Compound & Space group & Case & Functional & Result \\
\hline
GeS & P21/m & 600 K & r2SCAN+rVV10 & median v_g (heat carriers, lowest-κ direction) 1.4 km s⁻¹; median lifetime of heat-carrying phonons along the direction of lowest thermal conductivity 11 ps \\
Sr3Co(CN)3 & P63/m & 300 K & DFT (r2SCAN) & median phonon group velocity (heat-carrying modes) 2.4 km s⁻¹; median phonon lifetime (heat-carrying modes) 8.2 ps \\